Simulation summary

crystal & theory & electronic permittivity by r2SCAN \\
\hline
wurtzite-derived MoN$_{4}$Zn$_{3}$ & DFT-r2SCAN & 7.04 \\